Computed values

When Sr2Zn2O2TeS (P3m1) is calculated with r2SCAN, the conventional cell volume is 170.2 Å³ and the number of atoms in the cell is 8.
When CoO$_{2}$Rb (P$\bar{1}$) is calculated with r2SCAN+U, the conventional cell volume (Z = 6) is 410.6 Å³.
We ran r2SCAN+rVV10 on As$_{2}$Ge$_{5}$Zn (P$\bar{4}$m2) and found that its conventional cell volume (8 atoms) is 179.8 Å³.
When AuS$_{2}$Sc (R$\bar{3}$m) is calculated with PBEsol, the conventional cell volume (hexagonal axes) is 264.7 Å³ and the number of atoms in the cell is 12.